r²SCAN+rVV10 predicts that orthorhombic Rb2NaInP2 in Ibam has a nearest neighbours (In–P) of 2.64 Å, a nearest neighbours (Na–P) of 2.92 Å and a nearest neighbours (Rb–P) of 3.47 Å.
r2SCAN meta-GGA predicts that Sc4Ru2PdSn in R-3m has an electrons per atom (filled shells, Sn 5s) of 1.4, a band centre from the Fermi level (filled shells, Sn 5s) of -8.35 eV, an electrons per atom (filled shells, Sn 5p) of 3.2 and a band centre from the Fermi level (filled shells, Sn 5p) of -3.16 eV.
r²SCAN+rVV10 gives tetragonal ytterbium oxybromide (YbOBr) in P4/nmm a mean phonon frequency (Yb) of 127 cm-1, a mean phonon frequency (O) of 456 cm-1 and a mean phonon frequency (Br) of 100 cm-1.
HSE06+D3 gives SnSeS in R3m a calculated least direct gap of 1.55 eV, a density of 5.39 g/cm³ and an energy above competing phases of 21 meV/atom.